Calculated properties

r2SCAN+rVV10 gives monoclinic hafnium(IV) chloride in P2/c, #13 a frequency of the highest phonon mode of 399 cm-1, a highest long-wavelength LO phonon frequency ω$_{LO}$ of 399 cm-1, a mean vibrational frequency of 174 cm-1, a Debye temperature θ$_D$ from the average phonon frequency of 333 K, a widest phononic band gap of 56 cm-1 and a zero-point energy of 32.3 meV/atom.
DFT (r2SCAN) predicts that tetragonal Hf4 N3 in I4/mmm, #139 has a DOS at the Fermi level (SOC included) of 0.40 per eV per atom and an atomisation energy per atom including spin-orbit effects of 7.11 eV/atom.
r2SCAN+rVV10 predicts that tetragonal Ni5 Sb1 Te2 in I4/mmm, #139 has a hyperbolic spectral bandwidth Δ(ħω) of 0.00 eV and an average interband contribution to Im(ε) in the 800–2500 nm range of 31.
DFT (PBEsol) gives tetragonal O1 Pt1 Ti2 Zr1 in I4/mcm, #140 a lowest zone-center optical phonon frequency (negative if imaginary) of 80.08 cm-1, an ab-plane electron-phonon resistivity at 300 K of 66.95 micro-ohm cm, an e-ph resistivity at 300 K (I ∥ c) of 55.10 micro-ohm cm, an electron-phonon interaction constant lambda of 0.533 and an electron MFP at 300 K of 2.721 nm.
r2SCAN+rVV10 predicts that monoclinic C$_4$H$_7$N$_3$O$_3$ in P2$_1$/c, #14 has a m$_e$* along b of 5.8 m0, an electron effective mass in a direction tilted 3 degrees from the c axis of 9.0 m0 and an effective electron mass at 3° to the a* axis of 13 m0.
DFT (r2SCAN) predicts that orthorhombic La1 O11 Sr2 Ta3 in Immm, #71 has an energy above the convex hull of 24 meV/atom, an atomisation energy per atom of 7.06 eV/atom, a density of 7.04 g/cm³ and a spin-orbit-corrected formation energy per atom of -3.372 eV/atom.
DFT (r2SCAN) gives monoclinic Li1 Na4 O6 Os1 in C2/m, #12 a net magnetization of 0.00 μB per atom.
a hydrogen-like model (on r2SCAN+rVV10's band mass) gives an interstitial aluminum atom in orthorhombic scandium sesquitelluride in Fddd, #70 (remark: a hydrogen-like estimate) an E$_C$ − E$_D$ (HSE06) of 0.01 eV.
DFT (r2SCAN) predicts that tetragonal Rh1 Ta5 W4 in P4/mmm, #123 has a bulk modulus of 258 GPa.
DFT (r2SCAN) gives Ba2NiAs2 in P63/mmc a formation energy per atom of -0.85 eV/atom.
hybrid DFT (HSE06) predicts that the (110) surface of CuMoO4 in Cmcm (4.8 Å film) (remark: doubtful) has a calculated bandgap energy of 3.45 eV.
DFT (r2SCAN) gives the (001) facet of monoclinic germanium monoarsenide in C2/c, #15 an E$_{vac}$ − E$_{VBM}$ of 5.33 eV.